First-principles data

Calculations on Sr2VO(PO4)2 in No. 9 with r2SCAN+U yield a hydrostatic pressure coefficient of the energy gap of -36.1 meV/GPa, a calculated bandgap volume deformation potential αV of 3.75 eV, a calculated rate of change of the minimum vertical gap with the natural logarithm of volume of 3.90 eV, a volume dependence of the magnetic moment, ∂ln m/∂ln V of 0.33 and a bulk modulus of elasticity of 104 GPa.